Computed values

| Crystal | Space group | System | Functional | ΔHf (EF = E_VBM + Eg/2) [eV] |
|---|---|---|---|---|
| Al6 Ge5 | R-3c, no. 167 | As incorporated on the Ge sublattice (As_{Ge}), 12c site (0, 0, 0.14), most favorable growth conditions for this defect | r²SCAN with HSE06 band edges | 0.70 |